Calculated properties

At the DFT-PBEsol level, In5N3As2 (space group R3m) shows an average volume per atom of 19.9 A^3/atom.
At the DFT-r2SCAN level, YCo2As2 (space group P4/nmm) shows a calculated band-gap energy of 0.00 eV.
According to DFT-r2SCAN, LaGeSbO6 (space group P312) (temperature: 300 K) has a lattice thermal conductivity along the a axis within a single 100 nm grain of 7.0 W m⁻¹ K⁻¹, a lattice thermal conductivity κ_L of an individual 100 nm crystallite along the b axis of 7.0 W m⁻¹ K⁻¹ and a lattice thermal conductivity along the c axis within a single 100 nm grain of 5.0 W m⁻¹ K⁻¹.
According to DFT-r2SCAN, the vacancy–H complex (V_Si–H_i) in 4H-SiC (remark: v_Si–H_i can rearrange into a lower defect; v_Si can rearrange into a lower defect) has an E_b for (V_Si–H_i)^{×} from V_Si′ + H_i^{•} (positive means attraction) of 3.88 eV, an E_b for (V_Si–H_i)′ from V_Si^{×} + H_i′ (positive means attraction) of 4.62 eV, an E_b for (V_Si–H_i)′′ from V_Si′ + H_i′ (positive means attraction) of 3.63 eV and an E_b for (V_Si–H_i)′′′ from V_Si′′ + H_i′ (positive means attraction) of 3.39 eV.
At the r²SCAN+U level, Sr2NiWO6 (space group C2/m) shows a heat of formation of -2.63 eV atom⁻¹.
At the r²SCAN+U+rVV10 and HSE06 level, CrF5 (space group Pbcm) shows a highest LO frequency of the IR-active modes of 861 cm^-1.
According to DFT-r2SCAN, Nb2Ni3Pt4 (space group C2/m) has a color coordinate L* of 81, a CIELAB a* of 0.00, a colour coordinate b* of -1 and a CIELAB chroma C* of 1.
At the r²SCAN+rVV10 level, a (2 0 -1)-oriented Ge3SbAs2 surface (space group C2/m) shows a surface IP of 4.90 eV.
According to r²SCAN+rVV10, TaOBr3 (space group C2/m) has a calculated band-gap energy of 2.63 eV.
According to r²SCAN+DMFT at 600 K, spinel CoRh2O4 has a minimum of the magnetic-ion character at the VBM and at the CBM (DMFT, 0 if gapless or if the gap is set by a wide band) of 3 %.
According to r²SCAN+U+rVV10 shifted to the HSE06 gap, Mn5VCl12 (space group C2/m) has a long-wavelength refractive index of 1.83, a clamped-ion dielectric permittivity ε(∞) of 3.33, an index of refraction n for 589 nm light of 1.86, a long-wavelength refractive-index anisotropy of 0.054, an optical birefringence at 589 nm of 0.060 and an Abbe coefficient of 39.
At the DFT-r2SCAN level, tetragonal spinel LiZnNbO4 (space group P4322) shows a single-axis rms displacement u_rms (Li, 298 K) of 0.125 Å, a single-axis rms displacement u_rms (Zn, 298 K) of 0.082 Å, a single-axis rms displacement u_rms (Nb, 298 K) of 0.070 Å and a single-axis rms displacement u_rms (O, 298 K) of 0.084 Å.
According to DFT-r2SCAN, Ca2NiCu (space group P21/m) has an elastic tensor component C44 of 26.8 GPa, an elastic tensor component C55 of 23.0 GPa, an elastic tensor component C66 of 26.8 GPa, an elastic tensor component C15 of 8.4 GPa, an elastic tensor component C25 of -0.4 GPa and an elastic tensor component C35 of -5.7 GPa.
According to r²SCAN+U, ScIn2VO6 (space group R3) has a V quadrupolar coupling magnitude of 10.7 MHz and a highest pure quadrupole resonance frequency of vanadium of 2.29 MHz.
According to the bands' velocities (r²SCAN, with PBEsol's spin-orbit correction), HfMo2B2 (space group P4/mbm) has an unscreened plasma frequency ω_p from the r²SCAN functional of 2.89 eV.
According to r²SCAN+rVV10, Cs2KBP2 (space group C2/m) has a ⟨q_Bader⟩(Cs) of 0.75 e, a ⟨q_Bader⟩(K) of 0.76 e, a ⟨q_Bader⟩(B) of -1.06 e and a ⟨q_Bader⟩(P) of -0.60 e.
At the r²SCAN+rVV10 level, CsPtAu2Ga4 (space group P4/mmm) shows a bulk modulus B_0 of 33 GPa.
At the DD-r²SCANH with spin-orbit coupling level, YGaF6 (space group R-3) shows a calculated band-gap energy of 12.99 eV.
At the r²SCAN+rVV10 level, P3221 SiO2(10-10) on Pnnm RuAs2(010) shows a minimum distance across the interface d_min of 2.11 Å.
At the DFT-r2SCAN level, Hf5In3P (space group P63/mcm) shows a color coordinate L* of 76, a CIELAB a* of 0.00, a colour coordinate b* of 4 and a CIELAB chroma C* of 4.
At the DFT-HSE06 level, InAlVF6 (space group P312) shows a maximum absolute local magnetic moment on V (atomic-sphere integration) of 2.29 μB.
At the DFT-r2SCAN level, Zr4W3Mo3Re2 (space group P-6m2) shows a magnetic moment of 0.00 μ_B/atom.
According to DFT-r2SCAN, VRh6Zn (space group P4/mmm) has a shear modulus G of 115 GPa, a Young modulus of 300 GPa, a Poisson's ratio σ of 0.30, a theoretical density of 11.2 g cm⁻³, a bulk modulus B of 249 GPa and an A^U of 0.60.
According to DFT-r2SCAN, NpCm2O6 (space group P-3m1) has an energy above hull (E_hull) of 0.0 meV/atom, an E_coh per atom of 6.60 eV atom⁻¹, a theoretical density of 11.24 g cm⁻³, a total magnetization of 0.00 μB per formula unit and a heat of formation with spin-orbit effects included of -3.390 eV atom⁻¹.
At the DFT-HSE06 level, CoNi2Au6Ga6 (space group R3) shows a density of states within about 0.4 eV of the Fermi energy of 0.351 states/eV per atom.
According to DFT-r2SCAN, YNiSi3 (space group Cmmm) has a ρ(300 K) of 29.0 μΩ cm.
At the PBEsol+SOC level, a (0 1 0)-oriented InAl2AsSb2 surface (space group Imm2) (t_film = 19.4 Å) shows a CBM depth below vacuum of 4.24 eV.
According to r²SCAN+rVV10, Ag2CdBr4 (space group I-42m) has a bulk modulus B_0 of 18 GPa.
At the DFT-r2SCAN level, CsNbO3 (space group P21/c) shows an elastic tensor component C11 of 106 GPa, an elastic tensor component C12 of 35.1 GPa, an elastic tensor component C13 of 33.4 GPa, an elastic tensor component C22 of 66.2 GPa, an elastic tensor component C23 of 28.6 GPa and an elastic tensor component C33 of 49.5 GPa.
At the DFT-r2SCAN level, SrCaPd (space group P21/c) shows a ⟨q_Bader⟩(Sr) of 1.17 e, a ⟨q_Bader⟩(Ca) of 1.03 e and a ⟨q_Bader⟩(Pd) of -2.20 e.
According to r²SCAN+rVV10, BaSrZnAl (space group R3m) has an elastic tensor component C11 of 42.6 GPa, an elastic tensor component C12 of 6.2 GPa, an elastic tensor component C13 of 7.8 GPa, an elastic tensor component C33 of 25.2 GPa, an elastic tensor component C44 of 5.7 GPa and an elastic tensor component C14 of 2.9 GPa.
According to the study of a defect in DD-RSH-CAM (on r²SCAN's structures), Zn-site La in Zn2Si3O8 (space group P4332) has a DD-RSH-CAM donor transition level below the conduction band minimum of 0.73 eV and a distance of the deepest charge transition level from the closer band edge, calculated with DD-RSH-CAM of 0.73 eV.